At the r2SCAN level, Hf3MoZn2 in Cmmm shows a DOS at the Fermi level (SOC included) of 0.74 per eV per atom.
According to r2SCAN, La2Cu4AuSn3 in P-4m2 has a DOS at the Fermi level (SOC included) of 0.44 per eV per atom.
According to r2SCAN+rVV10, TlAgI3 in P2_1/m has a DOS at the Fermi level (SOC included) of 0.46 per eV per atom.
According to r2SCAN, Ba3Ag2Sn2 in C2/m has a DOS at the Fermi level (SOC included) of 0.57 per eV per atom.
According to r2SCAN, TiAuGa2 in P4/mmm has a DOS at the Fermi level (SOC included) of 0.45 per eV per atom.
According to r2SCAN, KCu4Sb2 in R-3m has a DOS at the Fermi level (SOC included) of 0.24 per eV per atom.
At the r2SCAN level, CaAu2Sn2 in C2/m shows a DOS at the Fermi level (SOC included) of 0.35 per eV per atom.
According to r2SCAN+rVV10, SnN2Te2 in C2/m has a DOS at the Fermi level (SOC included) of 0.21 per eV per atom.
At the r2SCAN level, Na4AcO4 in C2/m shows a DOS at the Fermi level (SOC included) of 0.37 per eV per atom.
At the r2SCAN+rVV10 level, HgGeS in Pmmn shows a DOS at the Fermi level (SOC included) of 0.06 per eV per atom.
At the r2SCAN level, In3Sn4Bi in Pmn2_1 shows a DOS at the Fermi level (SOC included) of 0.46 per eV per atom.
According to r2SCAN, Zr5CoSb3 in P6_3/mcm has a DOS at the Fermi level (SOC included) of 0.53 per eV per atom.
According to r2SCAN, ScZr2Sn in P4/mmm has a DOS at the Fermi level (SOC included) of 1.15 per eV per atom.
At the r2SCAN level, Ag5AuZn2 in Pbam shows a DOS at the Fermi level (SOC included) of 0.24 per eV per atom.
According to r2SCAN, La2Ru4IrB4 in Fmmm has a DOS at the Fermi level (SOC included) of 0.60 per eV per atom and a cohesive energy with SOC of 6.33 eV atom⁻¹.
At the r2SCAN level, K2Hg7 in P-3m1 shows a DOS at the Fermi level (SOC included) of 0.35 per eV per atom.
According to r2SCAN, Hf2MoZn in P4/mmm has a DOS at the Fermi level (SOC included) of 0.88 per eV per atom.
At the r2SCAN level, WNi2Rh6 in C2/m shows a DOS at the Fermi level (SOC included) of 1.01 per eV per atom and a cohesive energy with SOC of 5.45 eV atom⁻¹.
According to r2SCAN+rVV10, Pa2InSb3 in P-4m2 has a DOS at the Fermi level (SOC included) of 0.62 per eV per atom.
According to r2SCAN, CaLa9Sn2 in P4/mmm has a DOS at the Fermi level (SOC included) of 1.18 per eV per atom.
According to r2SCAN, Hf6Zn5Ga in Immm has a DOS at the Fermi level (SOC included) of 0.43 per eV per atom.
According to r2SCAN, ScPtAlSi in C2/m has a DOS at the Fermi level (SOC included) of 0.27 per eV per atom and a cohesive energy with SOC of 5.34 eV atom⁻¹.
According to r2SCAN, La2Al3Sn3 in Pmmm has a DOS at the Fermi level (SOC included) of 0.56 per eV per atom.
According to r2SCAN, Sc2O2Te in P63/mmc has a DOS at the Fermi level (SOC included) of 0.04 per eV per atom.
According to r2SCAN+rVV10, Ba4IrSe in C2/m has a DOS at the Fermi level (SOC included) of 0.49 per eV per atom.
At the r2SCAN level, SrLaIr2Ga2 in P-3m1 shows a DOS at the Fermi level (SOC included) of 0.63 per eV per atom.
According to r2SCAN, RbPdNp2S4 in Cmcm has a DOS at the Fermi level (SOC included) of 0.22 per eV per atom.
At the r2SCAN level, Mn3Rh4Sb in I4/mmm shows a DOS at the Fermi level (SOC included) of 0.20 per eV per atom.
At the r2SCAN level, FeCo2Pt in I4/mmm shows a DOS at the Fermi level (SOC included) of 0.73 per eV per atom and a cohesive energy with SOC of 4.86 eV atom⁻¹.
According to r2SCAN, VFe2Pt in P4/mmm has a DOS at the Fermi level (SOC included) of 0.63 per eV per atom and a cohesive energy with SOC of 5.06 eV atom⁻¹.
At the r2SCAN level, LaHfCo in P4/nmm shows a DOS at the Fermi level (SOC included) of 0.93 per eV per atom and a cohesive energy with SOC of 4.97 eV atom⁻¹.
At the r2SCAN level, Sr2AuZn4Sn3 in P-4m2 shows a DOS at the Fermi level (SOC included) of 0.27 per eV per atom.